Simulation summary

SrIr in Cmcm by DFT-r2SCAN -> Bader volume averaged over Sr sites 21.2 Å³, Bader volume averaged over Ir sites 34.7 Å³
Y₅Sb₄Te in I4/m by r²SCAN+rVV10 -> Bader volume averaged over Y sites 16.9 Å³, Bader volume averaged over Sb sites 42.2 Å³, Bader volume averaged over Te sites 41.0 Å³
KBeCrS3 in Cmcm by DFT-r2SCAN -> Bader volume averaged over K sites 20.4 Å³, Bader volume averaged over Be sites 2.0 Å³, Bader volume averaged over Cr sites 9.7 Å³, Bader volume averaged over S sites 28.3 Å³
AgSb in C2/m by DFT-r2SCAN -> Bader volume averaged over Ag sites 21.0 Å³, Bader volume averaged over Sb sites 27.8 Å³